{"formula": "CaZnAl", "sg": "R-3m", "xc": "r2SCAN meta-GGA", "ε1 at 633 nm": -13, "ε″(633 nm)": 16}
{"formula": "Ca2MgSn9", "sg": "P4/mmm", "xc": "r2SCAN meta-GGA", "ε1 at 633 nm": -34, "ε″(633 nm)": 19}
{"formula": "orthorhombic PtBa3As4", "sg": "Immm", "xc": "r²SCAN+rVV10", "ε1 at 633 nm": 9.8, "ε″(633 nm)": 8.1}
{"formula": "orthorhombic Cu2PdZr", "sg": "Cmcm", "xc": "r2SCAN meta-GGA", "ε1 at 633 nm": 8.0, "ε″(633 nm)": 25}